First-principles data

ZrGa3Al2 [Cmmm] was studied in r2SCAN meta-GGA, where its Zr-4d N(EF) per eV per Zr atom equals 0.75, its Ga-4s N(EF) per eV per Ga atom equals 0.089, its Ga-4p N(EF) per eV per Ga atom equals 0.20 and its Al-3p N(EF) per eV per Al atom equals 0.22.

Within r2SCAN meta-GGA, La3NiCu [C2/m] is found to have a La-5d N(EF) per eV per La atom of 1.10, a La-4f N(EF) per eV per La atom of 0.11, a Ni-3d N(EF) per eV per Ni atom of 0.31 and a Cu-3d N(EF) per eV per Cu atom of 0.079.

Within r2SCAN meta-GGA, Ca3RuN3 [P6_3/m] is found to have a Ca-3d N(EF) per eV per Ca atom of 0.14, a Ru-4d N(EF) per eV per Ru atom of 0.46 and a N-2p N(EF) per eV per N atom of 0.12.

Within r2SCAN meta-GGA, Au3Sn2Ge2 [C2/m] is found to have an Au-5d N(EF) per eV per Au atom of 0.074, a Sn-5s N(EF) per eV per Sn atom of 0.064, a Sn-5p N(EF) per eV per Sn atom of 0.47, a Ge-4s N(EF) per eV per Ge atom of 0.047 and a Ge-4p N(EF) per eV per Ge atom of 0.28.